Simulation summary

Q: What does DFT (r2SCAN) give for monoclinic Ca2HoTaO6 (P21/c)?
A: The cell volume is 259.6 Å³ and the number of atoms in the cell is 20.

Task: estimate the PET-OMat-S (machine-learned potential) result for CaEu5Zn4Ga2 (I4/mmm).
Answer: cell volume 629.7 Å³, number of formula units Z 2 and volume per atom 26.24 Å³